Computed values

## ferroelectric LN (LiNbO3)
r2SCAN meta-GGA results
CV,m at 50 K: 8.0 J/(mol K)
CV,m at 100 K: 33.0 J/(mol K)
CV,m at 200 K: 73.5 J/(mol K)
CV,m at 298 K: 94.0 J/(mol K)
CV,m at 600 K: 115.0 J/(mol K)
CV,m at 1000 K: 121.0 J/(mol K)
lab value: heat capacity = 88.5 J/(mol K) (trigonal, 298 K)

## tetragonal YBi2O4Se [P4/mmm, no. 123]
r2SCAN meta-GGA results
E above hull: 45 meV/atom
cohesive energy: 4.73 eV per atom
density of states at the Fermi energy: 0.20 per eV per atom
Sommerfeld constant without mass enhancement: 3.76 mJ/(mol K²)
density ρ: 7.90 g/cm^3
formation energy with SOC: -1.805 eV per atom

## cubic intermetallic AuIn7 [Fm-3m, no. 225]
r2SCAN meta-GGA results
E above hull: 121 meV/atom
cohesive energy: 2.52 eV per atom
density of states at the Fermi energy: 0.37 per eV per atom
Sommerfeld constant without mass enhancement: 7.04 mJ/(mol K²)
density ρ: 8.41 g/cm^3
formation energy with SOC: 0.010 eV per atom

## rhombohedral Sr3Y4O9 (strontium yttrium oxide) [R3, no. 146]
r2SCAN+rVV10, harmonic, at constant volume results
r2SCAN harmonic phonon heat capacity at 298 K: 336 J/(mol K)

## Mn6Ga29 [P-1]
r2SCAN meta-GGA results
E above hull: 51 meV/atom
cohesive energy: 2.97 eV per atom
density of states at the Fermi energy: 0.18 per eV per atom
Sommerfeld constant without mass enhancement: 14.7 mJ/(mol K²)
density ρ: 6.70 g/cm^3

## cubic Sr2YPdO6 (strontium yttrium palladium oxide) [Fm-3m, no. 225]
r2SCAN meta-GGA results
E above hull: 89 meV/atom
cohesive energy: 5.22 eV per atom
density of states at the Fermi energy: 0.44 per eV per atom
Sommerfeld constant without mass enhancement: 10.4 mJ/(mol K²)
density ρ: 5.60 g/cm^3

## amorphous Sn76Mg24 oxide
r2SCAN+rVV10 results
remark: a learned potential made the glass
phonon contribution to the entropy at 300 K: 2.29 k_B per atom
zero-point energy per atom: 69.4 meV/atom

## cubic intermetallic Ir3Rh [Pm-3m, no. 221], (1 1 1) facet, 4.4 Å film
PBEsol+DMFT results
γ: 19.952 mJ/(mol K²)

## monoclinic intermetallic Co3Ni2Cu2 [C2/m, no. 12]
PBEsol+DMFT results
γ: 95.76 mJ/(mol K²)

## hexagonal ordered W0.5Mo0.5Te2 [P-6m2, no. 187]
r2SCAN+rVV10 results
vibrational contribution to the entropy at 50 K: 12.9 J/(mol K)
vibrational contribution to the entropy at 100 K: 39.0 J/(mol K)
vibrational contribution to the entropy at 200 K: 80.4 J/(mol K)
vibrational contribution to the entropy at 298 K: 108.0 J/(mol K)
vibrational contribution to the entropy at 600 K: 159.0 J/(mol K)
vibrational contribution to the entropy at 1000 K: 196.8 J/(mol K)

## orthorhombic intermetallic V2WRu5 [Pbam, no. 55]
r2SCAN meta-GGA results
E above hull: 60 meV/atom
cohesive energy: 6.25 eV per atom
density of states at the Fermi energy: 0.46 per eV per atom
Sommerfeld constant without mass enhancement: 8.64 mJ/(mol K²)
density ρ: 11.72 g/cm^3
formation energy with SOC: -0.145 eV per atom

## tetragonal intermetallic ScIr3Al2 [P4/mmm, no. 123]
r2SCAN meta-GGA results
E above hull: 33 meV/atom
cohesive energy: 6.47 eV per atom
density of states at the Fermi energy: 0.30 per eV per atom
Sommerfeld constant without mass enhancement: 4.20 mJ/(mol K²)
density ρ: 12.95 g/cm^3
formation energy with SOC: -1.020 eV per atom

## tetragonal CeMnSi (cerium manganese silicide) [P4/nmm, no. 129]
r2SCAN meta-GGA results
E above hull: 0.0 meV/atom
cohesive energy: 4.55 eV per atom
density of states at the Fermi energy: 0.36 per eV per atom
Sommerfeld constant without mass enhancement: 2.52 mJ/(mol K²)
density ρ: 5.88 g/cm^3

## tetragonal MgTi2Ir2CuGa2 [P-4m2, no. 115]
r2SCAN meta-GGA results
E above hull: 98 meV/atom
cohesive energy: 4.95 eV per atom
density of states at the Fermi energy: 0.56 per eV per atom
Sommerfeld constant without mass enhancement: 10.56 mJ/(mol K²)
density ρ: 10.15 g/cm^3
formation energy with SOC: -0.577 eV per atom

## tetragonal ordered Mg0.25Cd0.5Zn0.25Se [I-4, no. 82]
r2SCAN+rVV10 results
CV,m at 50 K: 18.8 J/(mol K)
CV,m at 100 K: 33.8 J/(mol K)
CV,m at 200 K: 44.4 J/(mol K)
CV,m at 298 K: 47.2 J/(mol K)
CV,m at 600 K: 49.2 J/(mol K)
CV,m at 1000 K: 49.6 J/(mol K)

## K4Ce3VO8 [R-3m]
r2SCAN+U results
E above hull: 86 meV/atom
density of states at the Fermi energy: 0.67 per eV per atom
Sommerfeld constant without mass enhancement: 25.4 mJ/(mol K²)
density ρ: 4.73 g/cm^3

## rhombohedral RbZn2(BO3)Br2 [R32, no. 155]
r2SCAN meta-GGA results
CV,m at 50 K: 71.1 J/(mol K)
CV,m at 100 K: 116.1 J/(mol K)
CV,m at 200 K: 154.8 J/(mol K)
CV,m at 298 K: 175.5 J/(mol K)
CV,m at 600 K: 204.3 J/(mol K)
CV,m at 1000 K: 216.0 J/(mol K)

## monoclinic Sm2YIn3Te6 (samarium yttrium indium telluride) [C2/m, no. 12]
r2SCAN+rVV10 results
remark: 4f levels left out
E above hull: 27 meV/atom
density of states at the Fermi energy: 0.019 per eV per atom
Sommerfeld constant without mass enhancement: 0.6 mJ/(mol K²)
density ρ: 6.14 g/cm^3
formation energy with SOC: -1.136 eV per atom

## orthorhombic Ta3Ir2Si3 (tantalum iridium silicide) [Cmcm, no. 63]
a learned potential, quasi-harmonic to first order, at constant pressure, on a structure that the potential relaxed and DFT didn't results
heat capacity at constant pressure at 300 K by a learned potential: 179.2 J/(mol K)

## tetragonal intermetallic Cr3Ir5 [I4/mmm, no. 139]
r2SCAN meta-GGA results
E above hull: 0.0 meV/atom
cohesive energy: 6.01 eV per atom
density of states at the Fermi energy: 0.68 per eV per atom
Sommerfeld constant without mass enhancement: 12.80 mJ/(mol K²)
density ρ: 16.9 g/cm^3
formation energy with SOC: -0.254 eV per atom

## monoclinic Ti2CPb [C2/m, no. 12]
PBEsol+DMFT results
γ: 6.280 mJ/(mol K²)

## monoclinic Sc4AsTeSe2 [P2/m, no. 10]
r2SCAN meta-GGA results
E above hull: 53 meV/atom
cohesive energy: 4.93 eV per atom
density of states at the Fermi energy: 0.50 per eV per atom
Sommerfeld constant without mass enhancement: 9.52 mJ/(mol K²)
density ρ: 5.17 g/cm^3
formation energy with SOC: -1.636 eV per atom

## tetragonal Sc2AuGe2 (scandium gold germanide) [P4/mbm, no. 127]
r2SCAN meta-GGA results
E above hull: 44 meV/atom
cohesive energy: 4.63 eV per atom
density of states at the Fermi energy: 0.46 per eV per atom
Sommerfeld constant without mass enhancement: 5.45 mJ/(mol K²)
density ρ: 7.77 g/cm^3
formation energy with SOC: -0.795 eV per atom

## hexagonal intermetallic Ba5Al5Pb [P-6m2, no. 187]
r2SCAN meta-GGA results
E above hull: 0.0 meV/atom
cohesive energy: 3.25 eV per atom
density of states at the Fermi energy: 0.33 per eV per atom
Sommerfeld constant without mass enhancement: 8.5 mJ/(mol K²)
density ρ: 4.74 g/cm^3
formation energy with SOC: -0.443 eV per atom